At the r2SCAN level, tetragonal ZnRh₂V in P4/mmm shows an electric field gradient (EFG) V_zz at zinc nuclei of 0.41 ×10²¹ V/m², a Zn-site field-gradient asymmetry parameter of 0.00, an unsigned quadrupole coupling constant (QCC) of Zn of 1.20 MHz and a frequency of the uppermost Zn NQR line of 0.359 MHz.

At the r²SCAN+rVV10 level, KAl2(PO4)2(OH)·4H2O in Pba2 shows an electric field gradient (EFG) V_zz at potassium nuclei of -2.96 ×10²¹ V/m², a K-site field-gradient asymmetry parameter of 0.88, an unsigned quadrupole coupling constant (QCC) of K of 4.31 MHz, a frequency of the uppermost K NQR line of 2.42 MHz, an electric field gradient (EFG) V_zz at aluminum nuclei of -1.32 ×10²¹ V/m² and an Al-site field-gradient asymmetry parameter of 0.40.

At the r2SCAN level, tetragonal Ru₂LaSrSi₂ in P4mm shows an electric field gradient (EFG) V_zz at strontium nuclei of -3.11 ×10²¹ V/m², a Sr-site field-gradient asymmetry parameter of 0.00, an unsigned quadrupole coupling constant (QCC) of Sr of 22.9 MHz, a frequency of the uppermost Sr NQR line of 3.82 MHz, an electric field gradient (EFG) V_zz at lanthanum nuclei of -1.15 ×10²¹ V/m² and a La-site field-gradient asymmetry parameter of 0.00.

At the r²SCAN+rVV10 level, Li2BaSnTe4 in I-42m shows an electric field gradient (EFG) V_zz at lithium nuclei of 0.155 ×10²¹ V/m², a Li-site field-gradient asymmetry parameter of 0.00, an unsigned quadrupole coupling constant (QCC) of Li of 0.150 MHz, a frequency of the uppermost Li NQR line of 0.075 MHz, an electric field gradient (EFG) V_zz at barium nuclei of -0.85 ×10²¹ V/m² and a Ba-site field-gradient asymmetry parameter of 0.00.

According to r2SCAN, hexagonal Am₃AlFeS₇ in P6₃ has an electric field gradient (EFG) V_zz at iron nuclei of -2.27 ×10²¹ V/m², a Fe-site field-gradient asymmetry parameter of 0.00, an electric field gradient (EFG) V_zz at aluminum nuclei of -0.21 ×10²¹ V/m², an Al-site field-gradient asymmetry parameter of 0.00, an unsigned quadrupole coupling constant (QCC) of Al of 0.738 MHz and a frequency of the uppermost Al NQR line of 0.222 MHz.

At the r²SCAN+rVV10 level, kagome metal V₃KSb₅ shows an electric field gradient (EFG) V_zz at potassium nuclei of 0.33 ×10²¹ V/m², a K-site field-gradient asymmetry parameter of 0.40, an unsigned quadrupole coupling constant (QCC) of K of 0.485 MHz, a frequency of the uppermost K NQR line of 0.249 MHz, an electric field gradient (EFG) V_zz at vanadium nuclei of -6.22 ×10²¹ V/m² and a V-site field-gradient asymmetry parameter of 0.57.

According to r2SCAN, monoclinic NbP₃O₉ in Cc has an electric field gradient (EFG) V_zz at niobium nuclei of -13.2 ×10²¹ V/m², a Nb-site field-gradient asymmetry parameter of 0.16, an unsigned quadrupole coupling constant (QCC) of Nb of 102 MHz and a frequency of the uppermost Nb NQR line of 16.9 MHz.

According to r2SCAN, wurtzite GaP in P63mc has an electric field gradient (EFG) V_zz at gallium nuclei of 0.25 ×10²¹ V/m², a Ga-site field-gradient asymmetry parameter of 0.00, an unsigned quadrupole coupling constant (QCC) of Ga of 1.04 MHz, a frequency of the uppermost Ga NQR line of 0.522 MHz, an electric field gradient (EFG) V_zz at phosphorus nuclei of 0.43 ×10²¹ V/m² and a P-site field-gradient asymmetry parameter of 0.00.

According to r2SCAN, Ba2CuIn7 in P-4m2 has an electric field gradient (EFG) V_zz at barium nuclei of -3.13 ×10²¹ V/m², a Ba-site field-gradient asymmetry parameter of 0.87, an unsigned quadrupole coupling constant (QCC) of Ba of 17.9 MHz, a frequency of the uppermost Ba NQR line of 10.0 MHz, an electric field gradient (EFG) V_zz at copper nuclei of -1.74 ×10²¹ V/m² and a Cu-site field-gradient asymmetry parameter of 0.00.

At the r²SCAN+rVV10 level, monoclinic TaHfTe₄ in C2/m shows an electric field gradient (EFG) V_zz at hafnium nuclei of -14.7 ×10²¹ V/m², a Hf-site field-gradient asymmetry parameter of 0.24, an unsigned quadrupole coupling constant (QCC) of Hf of 1202 MHz, a frequency of the uppermost Hf NQR line of 256 MHz, an electric field gradient (EFG) V_zz at tantalum nuclei of -16.5 ×10²¹ V/m² and a Ta-site field-gradient asymmetry parameter of 0.33.

According to r²SCAN+rVV10, tetragonal Ga₄LiI₅ in I4 has an electric field gradient (EFG) V_zz at lithium nuclei of 0.034 ×10²¹ V/m², a Li-site field-gradient asymmetry parameter of 0.00, an unsigned quadrupole coupling constant (QCC) of Li of 0.033 MHz, a frequency of the uppermost Li NQR line of 0.017 MHz, an electric field gradient (EFG) V_zz at gallium nuclei of 0.44 ×10²¹ V/m² and a Ga-site field-gradient asymmetry parameter of 0.23.

At the r2SCAN level, trigonal Zn₂CaBaGe₂ in P3̄m1 shows an electric field gradient (EFG) V_zz at germanium nuclei of -2.66 ×10²¹ V/m², a Ge-site field-gradient asymmetry parameter of 0.00, an unsigned quadrupole coupling constant (QCC) of Ge of 12.6 MHz and a frequency of the uppermost Ge NQR line of 2.10 MHz.

According to r2SCAN, orthorhombic IrCsPoO₆ in Imma has an electric field gradient (EFG) V_zz at cesium nuclei of -0.74 ×10²¹ V/m², a Cs-site field-gradient asymmetry parameter of 0.21, an unsigned quadrupole coupling constant (QCC) of Cs of 0.062 MHz, a frequency of the uppermost Cs NQR line of 0.013 MHz and an electric field gradient (EFG) V_zz at polonium nuclei of -12.1 ×10²¹ V/m².

According to r2SCAN, MgNi2Pd8 in P-1 has an electric field gradient (EFG) V_zz at magnesium nuclei of 0.17 ×10²¹ V/m², a Mg-site field-gradient asymmetry parameter of 0.28, an unsigned quadrupole coupling constant (QCC) of Mg of 0.835 MHz, a frequency of the uppermost Mg NQR line of 0.247 MHz, an electric field gradient (EFG) V_zz at nickel nuclei of 1.69 ×10²¹ V/m² and a Ni-site field-gradient asymmetry parameter of 0.77.

According to r2SCAN, tetragonal Pt₅HfSc₄ in P4/mmm has an electric field gradient (EFG) V_zz at hafnium nuclei of 2.43 ×10²¹ V/m², a Hf-site field-gradient asymmetry parameter of 0.00, an unsigned quadrupole coupling constant (QCC) of Hf of 198 MHz and a frequency of the uppermost Hf NQR line of 42.4 MHz.

At the r²SCAN+U level, monoclinic FeP₂O₇ in P2₁/c shows an electric field gradient (EFG) V_zz at iron nuclei of 1.05 ×10²¹ V/m² and a Fe-site field-gradient asymmetry parameter of 0.39.

At the r2SCAN level, tetragonal GaPdIrHf in I4̄m2 shows an electric field gradient (EFG) V_zz at gallium nuclei of 2.58 ×10²¹ V/m², a Ga-site field-gradient asymmetry parameter of 0.00, an unsigned quadrupole coupling constant (QCC) of Ga of 10.7 MHz and a frequency of the uppermost Ga NQR line of 5.34 MHz.

At the r2SCAN level, tetragonal SnAg₂Sr₂ in P4/mbm shows an electric field gradient (EFG) V_zz at strontium nuclei of -1.34 ×10²¹ V/m², a Sr-site field-gradient asymmetry parameter of 0.78, an unsigned quadrupole coupling constant (QCC) of Sr of 9.89 MHz, a frequency of the uppermost Sr NQR line of 1.57 MHz, an electric field gradient (EFG) V_zz at silver nuclei of 10.7 ×10²¹ V/m² and an Ag-site field-gradient asymmetry parameter of 0.05.

At the r2SCAN level, orthorhombic SnPt₂ in Pnma shows an electric field gradient (EFG) V_zz at tin nuclei of -12.5 ×10²¹ V/m² and a Sn-site field-gradient asymmetry parameter of 0.39.

According to r2SCAN, orthorhombic BiPO₄ in Pmn2₁ has an electric field gradient (EFG) V_zz at bismuth nuclei of -23.0 ×10²¹ V/m², a Bi-site field-gradient asymmetry parameter of 0.29, an unsigned quadrupole coupling constant (QCC) of Bi of 235 MHz, a frequency of the uppermost Bi NQR line of 38.9 MHz, an electric field gradient (EFG) V_zz at phosphorus nuclei of 1.84 ×10²¹ V/m² and a P-site field-gradient asymmetry parameter of 0.72.

At the r²SCAN+rVV10 level, trigonal SrTlRbCl₆ in P3̄1c shows an electric field gradient (EFG) V_zz at rubidium nuclei of 0.24 ×10²¹ V/m², a Rb-site field-gradient asymmetry parameter of 0.00, an unsigned quadrupole coupling constant (QCC) of Rb of 0.762 MHz, a frequency of the uppermost Rb NQR line of 0.381 MHz, an electric field gradient (EFG) V_zz at thallium nuclei of -0.71 ×10²¹ V/m² and a Tl-site field-gradient asymmetry parameter of 0.00.

According to r2SCAN, hexagonal AlCoNb in P6̄2m has an electric field gradient (EFG) V_zz at niobium nuclei of -7.88 ×10²¹ V/m², a Nb-site field-gradient asymmetry parameter of 0.78, an unsigned quadrupole coupling constant (QCC) of Nb of 61.0 MHz, a frequency of the uppermost Nb NQR line of 9.65 MHz, an electric field gradient (EFG) V_zz at aluminum nuclei of 1.48 ×10²¹ V/m² and an Al-site field-gradient asymmetry parameter of 0.02.

According to r2SCAN, Ba2CaBiO6 in R-3 has an electric field gradient (EFG) V_zz at oxygen nuclei of 6.14 ×10²¹ V/m², an O-site field-gradient asymmetry parameter of 0.05, an unsigned quadrupole coupling constant (QCC) of O of 3.80 MHz and a frequency of the uppermost O NQR line of 1.14 MHz.

At the r²SCAN+rVV10 level, Ag2ZnSiTe4 in I-4 shows an electric field gradient (EFG) V_zz at zinc nuclei of -0.30 ×10²¹ V/m², a Zn-site field-gradient asymmetry parameter of 0.00, an unsigned quadrupole coupling constant (QCC) of Zn of 0.879 MHz, a frequency of the uppermost Zn NQR line of 0.264 MHz, an electric field gradient (EFG) V_zz at silicon nuclei of 0.05 ×10²¹ V/m² and a Si-site field-gradient asymmetry parameter of 0.00.

According to r2SCAN, monoclinic Pd₄TiZr₂P₄ in Pm has an electric field gradient (EFG) V_zz at titanium nuclei of -1.82 ×10²¹ V/m², a Ti-site field-gradient asymmetry parameter of 0.04, an unsigned quadrupole coupling constant (QCC) of Ti of 10.9 MHz and a frequency of the uppermost Ti NQR line of 2.34 MHz.

According to r2SCAN, Rh5Pd in P4/mmm has an electric field gradient (EFG) V_zz at palladium nuclei of 1.98 ×10²¹ V/m², a Pd-site field-gradient asymmetry parameter of 0.00, an unsigned quadrupole coupling constant (QCC) of Pd of 31.6 MHz and a frequency of the uppermost Pd NQR line of 9.48 MHz.

According to r2SCAN, orthorhombic ScAgBaSeS₂ in Cmcm has an electric field gradient (EFG) V_zz at scandium nuclei of 1.68 ×10²¹ V/m², a Sc-site field-gradient asymmetry parameter of 0.24, an unsigned quadrupole coupling constant (QCC) of Sc of 8.96 MHz, a frequency of the uppermost Sc NQR line of 1.91 MHz, an electric field gradient (EFG) V_zz at selenium nuclei of 4.66 ×10²¹ V/m² and a Se-site field-gradient asymmetry parameter of 0.45.

According to r2SCAN, orthorhombic Al₂Ga₃Zr in Cmmm has an electric field gradient (EFG) V_zz at zirconium nuclei of 1.89 ×10²¹ V/m², a Zr-site field-gradient asymmetry parameter of 0.13, an unsigned quadrupole coupling constant (QCC) of Zr of 8.04 MHz, a frequency of the uppermost Zr NQR line of 2.40 MHz, an electric field gradient (EFG) V_zz at aluminum nuclei of 0.99 ×10²¹ V/m² and an Al-site field-gradient asymmetry parameter of 0.51.

At the r²SCAN+rVV10 level, triclinic C₁₆H₁₇IN₂O₃ in P1̄ shows an electric field gradient (EFG) V_zz at iodine nuclei of 112 ×10²¹ V/m², an I-site field-gradient asymmetry parameter of 0.04, an unsigned quadrupole coupling constant (QCC) of I of 1868 MHz and a frequency of the uppermost I NQR line of 560 MHz.

At the r2SCAN level, orthorhombic AlLi₃Rb₂O₄ in Ibam shows an electric field gradient (EFG) V_zz at rubidium nuclei of -2.42 ×10²¹ V/m², a Rb-site field-gradient asymmetry parameter of 0.63, an unsigned quadrupole coupling constant (QCC) of Rb of 7.82 MHz, a frequency of the uppermost Rb NQR line of 4.16 MHz, an electric field gradient (EFG) V_zz at aluminum nuclei of 2.10 ×10²¹ V/m² and an Al-site field-gradient asymmetry parameter of 0.02.

According to r2SCAN, monoclinic BiTlP₂S₇ in P2₁/c has an electric field gradient (EFG) V_zz at thallium nuclei of 3.35 ×10²¹ V/m², a Tl-site field-gradient asymmetry parameter of 0.85, an electric field gradient (EFG) V_zz at bismuth nuclei of -10.5 ×10²¹ V/m², a Bi-site field-gradient asymmetry parameter of 0.48, an unsigned quadrupole coupling constant (QCC) of Bi of 107 MHz and a frequency of the uppermost Bi NQR line of 17.5 MHz.

At the r2SCAN level, tetragonal CdPd₂Gd₂ in P4/mbm shows an electric field gradient (EFG) V_zz at gadolinium nuclei of 6.08 ×10²¹ V/m², a Gd-site field-gradient asymmetry parameter of 0.03, an unsigned quadrupole coupling constant (QCC) of Gd of 187 MHz, a frequency of the uppermost Gd NQR line of 93.3 MHz, an electric field gradient (EFG) V_zz at palladium nuclei of 9.29 ×10²¹ V/m² and a Pd-site field-gradient asymmetry parameter of 0.54.